Computed values

Within DFT (r2SCAN), TiVW2 in Immm is found to have a mean Ti Bader volume of 10.3 Å3, a mean V Bader volume of 12.1 Å3 and a mean W Bader volume of 19.6 Å3.

Mg4Pt3Ag in R-3m was studied in DFT (r2SCAN), where its mean Mg Bader volume equals 5.3 Å3, its mean Pt Bader volume equals 28.2 Å3 and its mean Ag Bader volume equals 22.4 Å3.

Rb2Ba3Cu2Sb2S10 in C2/m was studied in r²SCAN+rVV10, where its mean Rb Bader volume equals 26.6 Å3, its mean Ba Bader volume equals 25.8 Å3, its mean Cu Bader volume equals 13.1 Å3, its mean Sb Bader volume equals 24.6 Å3 and its mean S Bader volume equals 27.9 Å3.

Ce5Tl3 in I4/mcm was studied in DFT (r2SCAN), where its mean Ce Bader volume equals 26.8 Å3 and its mean Tl Bader volume equals 38.7 Å3.

Within r²SCAN+rVV10, Cs6Pb2O5 in P-1 is found to have a mean Cs Bader volume of 35.4 Å3, a mean Pb Bader volume of 32.2 Å3 and a mean O Bader volume of 17.3 Å3.

sodium yttrium borohydride (NaY(BH4)4) in Cmcm was studied in DFT (r2SCAN), where its mean Na Bader volume equals 10.6 Å3, its mean Y Bader volume equals 13.6 Å3, its mean B Bader volume equals 4.0 Å3 and its mean H Bader volume equals 11.2 Å3.

Within DFT (r2SCAN), Y5Ni2Zn in I4/mcm is found to have a mean Y Bader volume of 19.7 Å3, a mean Ni Bader volume of 27.4 Å3 and a mean Zn Bader volume of 35.8 Å3.

Zr2WSi2 in P4/mbm was studied in DFT (r2SCAN), where its mean Zr Bader volume equals 13.6 Å3, its mean W Bader volume equals 21.4 Å3 and its mean Si Bader volume equals 18.2 Å3.

Mg4Ir2InSn in P-6m2 was studied in DFT (r2SCAN), where its mean Mg Bader volume equals 6.6 Å3, its mean Ir Bader volume equals 38.8 Å3, its mean In Bader volume equals 23.7 Å3 and its mean Sn Bader volume equals 25.9 Å3.

Within r²SCAN+rVV10, TcHBrCl6 in P1 is found to have a mean Tc Bader volume of 12.5 Å3, a mean H Bader volume of 2.6 Å3, a mean Br Bader volume of 33.8 Å3 and a mean Cl Bader volume of 28.2 Å3.

MnTi2Te6 in P-3m1 was studied in r²SCAN+rVV10, where its mean Mn Bader volume equals 12.0 Å3, its mean Ti Bader volume equals 11.0 Å3 and its mean Te Bader volume equals 35.2 Å3.

Cs2BaSrF6 in P21/c was studied in DFT (r2SCAN), where its mean Cs Bader volume equals 37.3 Å3, its mean Ba Bader volume equals 24.9 Å3, its mean Sr Bader volume equals 17.0 Å3 and its mean F Bader volume equals 19.0 Å3.